| Formula | Space group | Method | Volume of the conventional unit cell [Å³] | Number of formula units Z |
|---|---|---|---|---|
| CaVO3 | P21/m | r²SCAN | 145.7 | 2 |